DFT results

At the DFT-PBEsol level, MgHgTe2 (Pmn21, no. 31) shows a cell volume (8 atoms) of 271.9 Å³. According to PET-OMat-S (machine-learned potential), Ti3SeS (Cmcm, no. 63) has a unit cell volume (Z = 4) of 372.5 Å³. At the DFT-r2SCAN level, CaPtGaAl2 (I4mm, no. 107) shows a unit-cell volume (10 atoms) of 191.6 Å³. At the DFT-r2SCAN level, LuScPt2In (Imm2, no. 44) shows a unit cell volume (10 atoms) of 201.5 Å³.